First-principles data

* tetragonal Ti3Si (I4/mmm): DFT (PBEsol) average volume per atom 15.2 Å³/atom